DFT-r2SCAN predicts that a (20-1) slab of CLa2Si2W2 (C2/m, no. 12) (outermost layer half a layer of C, subsurface La) has a vertical relaxation of surface carbon (negative towards the centre of the slab) of -0.46 angstrom.

r²SCAN+rVV10 predicts that a (001) slab of samarium ditelluride (SmTe2) (P4/nmm, no. 129) (outermost layer Te, subsurface Sm) has a vertical relaxation of surface tellurium (negative towards the centre of the slab) of 0.09 angstrom.

DFT-r2SCAN predicts that a (10-11) slab of apatite-type Ba5FO12V3 (outermost layer half a layer of O, subsurface Ba, half a layer of O and O) has a vertical relaxation of surface oxygen (negative towards the centre of the slab) of -0.10 angstrom.

r²SCAN+rVV10 predicts that the (01-1) surface of C2H7GdO8S (P-1) (ending in H (out of HO) over H (out of GdC2H2O2), O, O, H, H, H, GdC2HO2 (out of GdC2H2O2), O (out of HO) and O) has a vertical relaxation of surface hydrogen (negative towards the centre of the slab) of -0.38 angstrom.

DFT-r2SCAN predicts that the (101) surface of Ba2NbO4 (I4/mmm) (ending in half a plane of O over Ba) has a vertical relaxation of surface oxygen (negative towards the centre of the slab) of -0.20 angstrom.

r²SCAN+U predicts that a (001) slab of FeO6Sr2U (P2_1/c, no. 14) (outermost layer half a layer of Sr2O2, subsurface 2 O) has a vertical relaxation of surface strontium (negative towards the centre of the slab) of -0.30 angstrom and a vertical relaxation of surface oxygen (negative towards the centre of the slab) of -0.08 angstrom.

DFT-r2SCAN gives a (10-1) slab of CaO6ReSr2 (P2_1/c, no. 14) (outermost layer O, subsurface O) a vertical relaxation of surface oxygen (negative towards the centre of the slab) of -0.15 angstrom.

DFT-r2SCAN gives a (010) slab of Be2S3Zn (Fdd2, no. 43) (outermost layer ZnBeS2, subsurface S) a vertical relaxation of surface zinc (negative towards the centre of the slab) of -0.35 angstrom and a vertical relaxation of surface beryllium (negative towards the centre of the slab) of -0.45 angstrom.